{"compound": "monazite EuPO4", "method": "r2SCAN meta-GGA", "C11 [GPa]": 243, "C12 [GPa]": 64.2, "C13 [GPa]": 69.7, "C22 [GPa]": 222, "C23 [GPa]": 70.3, "C33 [GPa]": 191}
{"compound": "anorthite (CaAl2Si2O8)", "space_group": "P-1, no. 2", "method": "r2SCAN meta-GGA", "C45 [GPa]": -10.0, "C46 [GPa]": -8.3, "C56 [GPa]": 1.4}
{"compound": "monoclinic Zr2Au6Al", "space_group": "C2/m, no. 12", "method": "r2SCAN meta-GGA", "C11 [GPa]": 257, "C12 [GPa]": 94.7, "C13 [GPa]": 129, "C22 [GPa]": 230, "C23 [GPa]": 92.8, "C33 [GPa]": 260}
{"compound": "monoclinic BeSiAsP", "space_group": "Cc, no. 9", "method": "r2SCAN meta-GGA", "C44 [GPa]": 85.3, "C55 [GPa]": 85.2, "C66 [GPa]": 52.8, "C15 [GPa]": 0.0, "C25 [GPa]": 0.0, "C35 [GPa]": -1.1}
{"compound": "orthorhombic Ca2Au3Ge", "space_group": "Pmm2, no. 25", "method": "r2SCAN meta-GGA", "C44 [GPa]": 20.7, "C55 [GPa]": 26.6, "C66 [GPa]": 26.3}
{"compound": "tetragonal Cu2PtIn", "space_group": "P4/mmm, no. 123", "method": "r2SCAN meta-GGA", "C11 [GPa]": 214, "C12 [GPa]": 145, "C13 [GPa]": 135, "C33 [GPa]": 177, "C44 [GPa]": 61.1, "C66 [GPa]": 68.6}
{"compound": "orthorhombic LaIr2B2", "space_group": "Fddd, no. 70", "method": "r2SCAN meta-GGA", "C44 [GPa]": 44.6, "C55 [GPa]": 104, "C66 [GPa]": 58.3}
{"compound": "tetragonal CoPd2", "space_group": "I4/mmm, no. 139", "method": "r2SCAN meta-GGA", "C11 [GPa]": 314, "C12 [GPa]": 89.3, "C13 [GPa]": 136, "C33 [GPa]": 241, "C44 [GPa]": 93.3, "C66 [GPa]": 32.1}
{"compound": "monoclinic ordered RuAs0.5P1.5", "space_group": "Pm, no. 6", "method": "r2SCAN meta-GGA", "C44 [GPa]": 95.5, "C55 [GPa]": 168, "C66 [GPa]": 180, "C15 [GPa]": -4.1, "C25 [GPa]": -2.0, "C35 [GPa]": -7.0}
{"compound": "orthorhombic LaRh2Ga", "space_group": "Pmmn, no. 59", "method": "r2SCAN meta-GGA", "C11 [GPa]": 183, "C12 [GPa]": 57.5, "C13 [GPa]": 84.9, "C22 [GPa]": 151, "C23 [GPa]": 80.2, "C33 [GPa]": 114}
{"compound": "monoclinic La4Bi2AsTe", "space_group": "P2/m, no. 10", "method": "r2SCAN+rVV10", "C11 [GPa]": 102, "C12 [GPa]": 31.2, "C13 [GPa]": 45.3, "C22 [GPa]": 103, "C23 [GPa]": 45.6, "C33 [GPa]": 88.4}
{"compound": "tetragonal Pd4PtCu5", "space_group": "P4/mmm, no. 123", "method": "r2SCAN meta-GGA", "C11 [GPa]": 202, "C12 [GPa]": 171, "C13 [GPa]": 172, "C33 [GPa]": 200, "C44 [GPa]": 101, "C66 [GPa]": 97.6}